Computed values

crystal; space group; theory; result
NaO2S; P2/c; DFT (r2SCAN); "first-order pressure coefficient of the electronic gap 24.8 meV/GPa; calculated band gap volume deformation potential -0.56 eV; calculated aV (lowest direct gap) -0.52 eV; K 22.4 GPa"
zinc aluminum fluoride ZnAlF5; Immm; DFT (r2SCAN); "first-order pressure coefficient of the electronic gap 30.6 meV/GPa; calculated band gap volume deformation potential -3.49 eV; K 114 GPa"
VF5; Pnma; r²SCAN+rVV10; "first-order pressure coefficient of the electronic gap -15.8 meV/GPa; calculated band gap volume deformation potential 0.27 eV; calculated aV (lowest direct gap) 0.20 eV; K 17.1 GPa"
cesium potassium thallium hydride Cs3KTl2H6; P-3m1; r²SCAN+rVV10; "first-order pressure coefficient of the electronic gap -128 meV/GPa; calculated band gap volume deformation potential 1.97 eV; calculated aV (lowest direct gap) 1.14 eV; K 15.4 GPa"
BiAlTeO6; P312; DFT (r2SCAN); "first-order pressure coefficient of the electronic gap 9.3 meV/GPa; calculated band gap volume deformation potential -1.41 eV; calculated aV (lowest direct gap) -1.18 eV; K 152 GPa"
OSY; Cmce; DFT (r2SCAN); "first-order pressure coefficient of the electronic gap 2.4 meV/GPa; calculated band gap volume deformation potential -0.26 eV; calculated aV (lowest direct gap) -1.40 eV; K 108 GPa"
LaAg5Te4; Immm; r²SCAN+rVV10; "first-order pressure coefficient of the electronic gap -14.6 meV/GPa; calculated band gap volume deformation potential 0.63 eV; calculated aV (lowest direct gap) 0.63 eV; K 42.9 GPa"
gadolinium manganese gallium sulfide Gd3MnGaS7; P63; DFT (r2SCAN); "first-order pressure coefficient of the electronic gap -14.8 meV/GPa; calculated band gap volume deformation potential 0.92 eV; calculated aV (lowest direct gap) 0.81 eV; d ln M/d ln V 0.04; K 62.1 GPa"
lanthanum manganese iron oxide LaMnFeO5; Pbam; r²SCAN+U; "first-order pressure coefficient of the electronic gap 0.8 meV/GPa; calculated band gap volume deformation potential -0.14 eV; d ln M/d ln V 0.32; K 173 GPa"
cubic F6MnZr; -; r²SCAN+U; "first-order pressure coefficient of the electronic gap -96.0 meV/GPa; calculated band gap volume deformation potential 7.38 eV; calculated aV (lowest direct gap) 7.29 eV; d ln M/d ln V 0.02; K 76.9 GPa"
Ca3Cu3O16P4; P21/c; DFT (r2SCAN); "first-order pressure coefficient of the electronic gap 3.8 meV/GPa; calculated band gap volume deformation potential -0.28 eV; calculated aV (lowest direct gap) -0.24 eV; d ln M/d ln V 0.07; K 73.4 GPa"
barium silver bismuth selenide BaAgBiSe3; P21/m; r²SCAN+rVV10; "first-order pressure coefficient of the electronic gap 37.6 meV/GPa; calculated band gap volume deformation potential -1.52 eV; calculated aV (lowest direct gap) -2.24 eV; K 40.3 GPa"